K2Sb2TeS3 (P1)
functional: r2SCAN
r2SCAN gap without the coupling: 1.33 eV

CsP5 (Pmc21)
functional: r2SCAN
r2SCAN gap without the coupling: 1.64 eV

CdO (#136)
functional: r2SCAN
r2SCAN gap without the coupling: 0.17 eV
expt.: CdO (phase not stated): band gap = 0.84 eV (indirect)

Cs2Ga6Ge3S14 (P-3m1)
functional: r2SCAN
r2SCAN gap without the coupling: 1.80 eV

HfNF (#59)
functional: r2SCAN
r2SCAN gap without the coupling: 2.70 eV

CdCN3H6Br3 (#15)
functional: r2SCAN
r2SCAN gap without the coupling: 3.84 eV

Tl2InSbBr6 (#146)
functional: r2SCAN
r2SCAN gap without the coupling: 1.98 eV

Cs4HgP2S8 (#2)
functional: r2SCAN
r2SCAN gap without the coupling: 2.61 eV

ordered Cs0.5K0.5CdP (#164)
functional: r2SCAN
r2SCAN gap without the coupling: 0.78 eV

CsAuThTe3 (#63)
functional: r2SCAN
r2SCAN gap without the coupling: 1.36 eV

Ta2O5 (#12)
functional: r2SCAN
r2SCAN gap without the coupling: 2.84 eV
expt.: Ta2O5 (phase not stated): band gap = 4.0 eV (n-type)

BaAl2Se4 (#87)
functional: r2SCAN
r2SCAN gap without the coupling: 3.11 eV

C5H6OS2 (#14)
functional: r2SCAN
r2SCAN gap without the coupling: 3.37 eV

InPSe2S2 (#5)
functional: r2SCAN
r2SCAN gap without the coupling: 2.13 eV

Y2GeTe4 (#12)
functional: r2SCAN
r2SCAN gap without the coupling: 0.98 eV

Rb3HSe2O8 (#15)
functional: r2SCAN
r2SCAN gap without the coupling: 4.71 eV

K2ThI4Br2 (#12)
functional: r2SCAN
r2SCAN gap without the coupling: 3.58 eV

KAlS2 (#15)
functional: r2SCAN
r2SCAN gap without the coupling: 4.13 eV

CsBe2SbBr8 (R-3)
functional: r2SCAN
r2SCAN gap without the coupling: 2.99 eV

CsLiAs (C2/m)
functional: r2SCAN
r2SCAN gap without the coupling: 0.99 eV

Na3Ir(NO2)6 (R-3m)
functional: r2SCAN
r2SCAN gap without the coupling: 3.01 eV

CsCu(SO4)2 (P-1)
functional: r2SCAN
r2SCAN gap without the coupling: 1.14 eV